Simulation summary

Formula  Space group  Method  Remark  Result
RbTi2Cl6  C2/m  HSE  -  calculated min. direct gap 0.99 eV
K2LiCoF6  Immm  HSE  -  calculated min. direct gap 4.05 eV
Ca16Si3Sb2Te7  P1  HSE  -  calculated min. direct gap 1.71 eV; calculated band-gap energy (incl. SOC) 1.52 eV
CsLiSrBr4  P21/m  HSE  -  calculated min. direct gap 5.43 eV; calculated band-gap energy (incl. SOC) 5.35 eV
TbBi2O4Cl  P4/mmm  HSE  4f levels left out  calculated min. direct gap 2.76 eV; calculated band-gap energy (incl. SOC) 2.23 eV; calculated lowest direct energy gap with spin–orbit effects 2.62 eV
PbRhTeO6  P-31c  HSE  -  calculated min. direct gap 1.34 eV
CuMn4O8  C2/m  r2SCAN+U  -  calculated min. direct gap 1.12 eV
Ca3SnSe4  P4/mmm  HSE  -  calculated min. direct gap 0.65 eV; calculated band-gap energy (incl. SOC) 0.59 eV; calculated lowest direct energy gap with spin–orbit effects 0.59 eV
C8H6ClNO2  P212121  HSE  -  calculated min. direct gap 4.25 eV; calculated band-gap energy (incl. SOC) 4.24 eV
Y2Be2GeO7  P-421m  HSE  -  calculated min. direct gap 6.44 eV; calculated band-gap energy (incl. SOC) 6.42 eV
BaLa2Sc2O7  P42/mnm  r²SCAN  -  calculated min. direct gap 4.26 eV
Mn2RhO6  P-31m  HSE  -  calculated min. direct gap 1.41 eV
Ba2Ag2Te3  C2/m  HSE  -  calculated min. direct gap 2.05 eV; calculated band-gap energy (incl. SOC) 1.72 eV; calculated lowest direct energy gap with spin–orbit effects 1.88 eV
Rb2MoI2Br4  C2/m  HSE  -  calculated min. direct gap 1.16 eV
Sr4SbBr5  Immm  HSE  -  calculated min. direct gap 2.07 eV; calculated band-gap energy (incl. SOC) 1.99 eV; calculated lowest direct energy gap with spin–orbit effects 1.99 eV
InGeO3  P-31m  HSE  -  calculated min. direct gap 3.01 eV; calculated band-gap energy (incl. SOC) 2.72 eV